Simulation summary

LDA run on (010)-oriented Al₃Ga₂AsSb₄ surface in Cm, no. 8, 8.6-Å-thick slab (remark: doubtful: it includes the strain energy of another functional's geometry) finished: surface energy σ = 0.69 J/m²
r²SCAN+rVV10 with HSE06 band edges run on chalcopyrite CaGeN₂(110)/tetragonal CaO₂(001) heterojunction finished: valence band step from CaO₂ to CaGeN₂ = 1.64 eV
HSE06 run on Mg₀.₅Mn₀.₅Se in F4̄3m, no. 216, random-alloy phase finished: theoretical band-gap energy = 3.28 eV
r2SCAN run on AgSb(PO4)2 in P-3 finished: B0 = 40 GPa
HSE06+D3(BJ) run on N₃SO₂F in Cc, no. 9, at 1.5 GPa finished: softest optical mode frequency at q = 0 (negative if unstable) = 55.83 cm⁻¹
r²SCAN+U run on CsUPuO6 in Imma finished: electric field gradient Vzz at Cs = -0.24 ×10²¹ V/m², (Vxx − Vyy)/Vzz at the Cs site = 0.68, magnitude of CQ(Cs) = 0.020 MHz, highest ν_NQR(Cs) = 0.004 MHz
r²SCAN+rVV10, without spin-orbit coupling, at 300 K run on Rb3TeSe2 in P-62m finished: electron density-of-states effective mass = 2.40 m_0, hole DOS mass = 4.88 m_0
r²SCAN+U run on VMnLu₂O₆ in P2₁/c, no. 14 finished: volume = 11.1 Å³/atom